compound  space group  functional  ⟨σ_abs⟩/V over the 400–700 nm band for a small sphere in H₂O [μm² per μm³]
Al2MnSi  P63/mmc  r²SCAN  6.9